Calculated properties

Au<sub>5</sub>Ge (C2/m) | HSE06 (remark: doubtful: it relaxed to a cell whose proportions differ from the given one's by over 8%) | wavenumber of the lowest-lying optical phonon at the Brillouin zone centre (negative if imaginary): 27.04 cm^-1